We ran DFT-r2SCAN on Sr2Ca3Pt4 (P21/c, #14) and found that its worst-axis ρ0λ is 44.1 ×10⁻¹⁶ Ω m².

When Ca2Pt3CuSb4 (P-4m2, #115) is calculated with DFT-r2SCAN, the worst-axis ρ0λ is 33.0 ×10⁻¹⁶ Ω m².

We ran r2SCAN+rVV10 on Y6Si2SbTe3 (C2/m) and found that its worst-axis ρ0λ is 49.7 ×10⁻¹⁶ Ω m².

When YHfNi2Al4 (Amm2, #38) is calculated with DFT-r2SCAN, the worst-axis ρ0λ is 70.9 ×10⁻¹⁶ Ω m².

When Ni2AuIn (I-4m2) is calculated with DFT-r2SCAN, the worst-axis ρ0λ is 12.7 ×10⁻¹⁶ Ω m².

When CaPdAu (Imma) is calculated with DFT-r2SCAN, the worst-axis ρ0λ is 22.2 ×10⁻¹⁶ Ω m².

We ran DFT-r2SCAN on Ti2CrGe6 (C222, #21) and found that its worst-axis ρ0λ is 73.4 ×10⁻¹⁶ Ω m².

When Ag2Zn3Al2 (C2/m, #12) is calculated with DFT-r2SCAN, the worst-axis ρ0λ is 18.3 ×10⁻¹⁶ Ω m².

We ran DFT-r2SCAN on La3Mg2Ga9 (Immm, #71) and found that its worst-axis ρ0λ is 43.0 ×10⁻¹⁶ Ω m².

We ran DFT-r2SCAN on BaSrPtAg (Amm2, #38) and found that its worst-axis ρ0λ is 27.5 ×10⁻¹⁶ Ω m².

We ran DFT-r2SCAN on Mo2GaB (P63/mmc, #194) and found that its worst-axis ρ0λ is 19.8 ×10⁻¹⁶ Ω m².

When Nb3CrRu2 (Cmmm, #65) is calculated with DFT-r2SCAN, the worst-axis ρ0λ is 18.0 ×10⁻¹⁶ Ω m².

We ran DFT-r2SCAN on YPdSi3 (P2/m, #10) and found that its worst-axis ρ0λ is 53.2 ×10⁻¹⁶ Ω m².

We ran DFT-r2SCAN on La2ScRh4Ga3 (P-4m2, #115) and found that its worst-axis ρ0λ is 19.5 ×10⁻¹⁶ Ω m².

When BaIn2As (P4mm, #99) is calculated with r2SCAN+rVV10, the worst-axis ρ0λ is 352 ×10⁻¹⁶ Ω m².

We ran DFT-r2SCAN on In7Ga2Bi2 (C2/m, #12) and found that its worst-axis ρ0λ is 15.5 ×10⁻¹⁶ Ω m².

We ran DFT-r2SCAN on Hf3Pt5 (P4/mmm, #123) and found that its worst-axis ρ0λ is 23.3 ×10⁻¹⁶ Ω m².

We ran DFT-r2SCAN on ZrAu4Al2 (Pnma, #62) and found that its worst-axis ρ0λ is 34.1 ×10⁻¹⁶ Ω m².

When CsCoOsP2 (I-4m2, #119) is calculated with DFT-r2SCAN, the worst-axis ρ0λ is 303 ×10⁻¹⁶ Ω m².

We ran DFT-r2SCAN on Zr3Co2RhGa3 (P-62m, #189) and found that its worst-axis ρ0λ is 25.9 ×10⁻¹⁶ Ω m².

We ran DFT-r2SCAN on La4Ni3Pd (Pmm2) and found that its worst-axis ρ0λ is 20.5 ×10⁻¹⁶ Ω m².

When TaFeIrPt (Pmmm, #47) is calculated with DFT-r2SCAN, the worst-axis ρ0λ is 18.1 ×10⁻¹⁶ Ω m² and the charge-current spin polarization Pj is -44 %.

We ran DFT-r2SCAN on NiPt3Zn4 (I4/mmm, #139) and found that its worst-axis ρ0λ is 14.2 ×10⁻¹⁶ Ω m².

When CuAu3Zn2 (Cmmm, #65) is calculated with DFT-r2SCAN, the worst-axis ρ0λ is 9.04 ×10⁻¹⁶ Ω m².